Computed values

Mo₃Pt₅ (space group Cmmm) | HSE06 | cell volume 240.4 Å³ | number of formula units Z 2 | volume per atom 15.02 Å³